formula	space group	system	theory	remark	result	experimental value
Tb3WO6(BO3)	P63	N on O's site, site 6c at 0.13 0.62 0.22	DD-RSH-CAM	further charges may be stable; 4f levels left out	transition level above valence band (+3/+2) 1.27 eV; transition level below conduction band (+3/+2) 4.91 eV; transition level above valence band (+2/-1) 2.91 eV; transition level below conduction band (+2/-1) 3.27 eV	-
Cu2Cd3P10(11-20) surface	R3m	-	r2SCAN	-	surface ionization energy 5.30 eV	-
LiBiS2	P3m1	-	r2SCAN	-	electronic permittivity 7.47; lowest optical vibration at Γ 82 cm⁻¹; highest vibration at Γ, with the longitudinal shift 436 cm⁻¹; mean frequency of the polar vibrations 88 cm⁻¹	-
HfZrPd2Cu2In2	P-4m2	-	r2SCAN	-	mean interband ε2 from 800 to 2500 nm 26	-
Ag2SnTeSe2	Cmc21	electrons	r2SCAN+SOC	The undoped crystal's own electrons and holes change the coefficient by 10 μV/K or more up to 10¹⁸ per cm³ at 600 K and up to 10¹⁹ at 900 K, and the second set's often at heavier doping and lower temperature too. Those values hang on the gap, and on giving electrons and holes the same relaxation time. r2SCAN usually makes a gap too narrow. HSE06 gives these bands a gap of 0.63 eV	highest power factor over relaxation time (300 K) 0.77 ×10¹⁰ W/(m K² s); highest power factor over relaxation time (600 K) 3.0 ×10¹⁰ W/(m K² s); highest power factor over relaxation time (900 K) 8.1 ×10¹⁰ W/(m K² s)	-
Zr3Ir2Cu	Cmmm	-	HSE06	-	computed band gap 0.00 eV	-
SrFeOS	P21/m	-	r2SCAN	-	net moment 0.00 μB/atom	-
Sr3NiNb2O9(10-11) surface	P-3m1	a half-occupied layer of NiO2 termination above SrO, from the bulk band edges	r2SCAN+U	-	surface ionization energy 5.67 eV	-
InGeSb2	R-3m	-	PBEsol	-	lowest optical phonon at the zone centre (negative if imaginary) 91.08 cm⁻¹	-
GeAsS	Pnna	-	HSE06	-	computed layer band gap 3.13 eV	-
BiZn2IrO8	Cmmm	-	r2SCAN	-	quadrupole coupling size (Zn) 8.24 MHz; highest NQR line (Zn) 2.18 MHz	-
Sc6O	P-31m	-4.5% uniaxial strain along [0001], other dimensions held	PBEsol	-	lowest optical phonon at the zone centre (negative if imaginary) 164.9 cm⁻¹	-
C6H4B2O4	Pbca	-	r2SCAN+rVV10	-	electron density of states mass 16 m_e; effective density of conduction states at 300 K 1.6e+21 per cm³; distance to the next conduction band 0.00 eV; hole mass 21 m_e; hole density of states mass 24 m_e; effective density of valence states at 300 K 2.9e+21 per cm³	-
LaRuSi3	I4mm	-	ab initio molecular dynamics (r2SCAN, at a learned potential's melting point)	-	volume of the crystal at the calculated melting point, by ab initio dynamics 19.13 Å³ per atom	-
CuAgB2S2Se2	C2	-1.6% biaxial strain in the (010) plane	PBEsol	-	lowest optical phonon at the zone centre (negative if imaginary) 40.00 cm⁻¹; mean electronic relative permittivity 9.345; long-wavelength refractive index (mean over directions) 3.057	-
Sr3LaP3	P213	at 300 K	r2SCAN+rVV10	-	frequency below which heat is carried in 100 nm grains (50%) 44 cm-1; frequency below which heat is carried in 100 nm grains (90%) 122 cm-1	-
zirconium carbide (100)/1L lead iodide	-	-	r2SCAN+rVV10	-	unrelaxed work of separation 0.312 J/m²; spacing 3.384 Å; work function of the contact 3.940 eV; change of vacuum level on adding the sheet -0.154 eV	-
Sc8NiSn2	C2/m	-	r2SCAN	-	net spin moment (with spin-orbit coupling) 1.77 μB per formula unit	-
SnSbO4	Cmmm	-	HSE06	-	computed band gap 1.22 eV	-
ordered Mg0.5Cd0.5O	R3m	-	r2SCAN	signs depend on the cell's orientation	ions' part of the Pockels coefficient (r22) -0.08 pm/V; ions' part of the Pockels coefficient (r51) 0.08 pm/V; ions' part of the Pockels coefficient (r13) -0.60 pm/V; ions' part of the Pockels coefficient (r33) -2.07 pm/V	-
Nb5Fe4P4	I4/m	-	r2SCAN	-	resistivity times mean free path along worst axis 36.4 ×10⁻¹⁶ Ω m²	-
BaRuIrAs2	I-4m2	-	HISS	-	density of states within about 0.2 eV of the Fermi level 0.325 states/eV per atom	-
ErSi	Cmcm	pair of Er_Si and Si_Er antisite defects, charge: 0	r2SCAN	-	energy to exchange two nearby atoms 5.03 eV	-
InAu2Bi	Pm	at 2 GPa	PBEsol	-	lattice constant a 3.962 Å; lattice constant b 4.113 Å; lattice constant c 5.688 Å; density 13.64 g/cm³; mean distance to the nearest neighbour 2.840 Å; shortest distance from Au to its first shell of neighbours 2.831 Å	-
IrSi3P3	P1	-	r2SCAN	-	elastic constant (C44) 125 GPa; elastic constant (C55) 130 GPa; elastic constant (C66) 136 GPa; elastic constant (C14) 12.6 GPa; elastic constant (C15) -10.6 GPa; elastic constant (C16) 13.1 GPa	-
Ag2GaBO4	I-4	+1.5% biaxial strain in the (001) plane, other dimensions held	N12-SX	-	computed smallest direct gap 2.305 eV; energy relative to the unstrained cell 4.343 meV/atom; mean in-plane stress, positive in tension 4.519 GPa	-
Ba8Bi4O17	Cm	-	r2SCAN+SOC	-	valence spin splitting 0.00 meV; conduction spin splitting 5 meV; conduction spin splitting coefficient α 0.10 eV Å	-
La2PdGa3Ge4	P-4m2	-	r2SCAN	-	electrons per atom (filled shells, La 5d) 2.0; band centre from the Fermi level (filled shells, La 5d) -2.96 eV; electrons per atom (filled shells, La 4f) 0.2; band centre from the Fermi level (filled shells, La 4f) -1.62 eV; electrons per atom (filled shells, Pd 4d) 9.3; band centre from the Fermi level (filled shells, Pd 4d) -3.47 eV	-
monoclinic HfO2	P21/c	nearest-neighbor Ca_{Hf}–Ca_{Hf} pair	PBE0	the host may rearrange around Ca_Hf–Ca_Hf(0); the host may rearrange around Ca_Hf–Ca_Hf(-1)	transition level above valence band (0/-1) 1.17 eV	-
GaSb-I	-	-1% biaxial strain in the (001) plane	M06-SX	-	computed smallest direct gap 1.103 eV; energy relative to the unstrained cell 2.013 meV/atom; mean in-plane stress, positive in tension -0.958 GPa	unstrained GaSb (cubic, F-43m): band gap 0.7 eV (300 K)
Sc2CoNi	Fm-3m	-	r2SCAN	-	unscreened plasma energy of free electrons 4.90 eV; lowest plasmon 13.56 eV; plasmonic quality −ε1/ε2 at 633 nm 0.04; sunlight absorbed by an opaque piece 48 %; daylight through a 10 nm film 35 %; mean interband ε2 from 800 to 2500 nm 15	-
NaAgYInI6	R3	+2% biaxial strain in the (0001) plane, other dimensions held	PET-MAD-S 1.6 (machine-learned potential)	-	lowest optical phonon at the zone centre (negative if imaginary) 28.16 cm⁻¹	-